Calculated properties

Formula & Symmetry & Case & Functional & Result \\
\hline
Cs1 Cu1 S2 Zn1 & I-4m2, #119 & element: Cu & PBEsol, harmonic & ω_upper/ω_lower for the first phonon band gap (PBEsol, 1 if none) 1.35; PBEsol zero-point energy 27.5 meV atom⁻¹; S_vib (298 K, PBEsol) 195.5 J/(mol K); harmonic Cv(298 K) from PBEsol 118.0 J/(mol K); phonon band centre of the Cu sublattice (DFT-PBEsol) 90 cm^-1; single-axis r.m.s. vibration amplitude of copper at 298 K calculated with the PBEsol functional 0.150 angstrom \\
Ti4As3 & I-43d & - & PBEsol, quasi-harmonic to first order, at constant pressure, with the electrons' part, if any & heat capacity at constant pressure at 300 K by PBEsol 167.3 J/(mol K) \\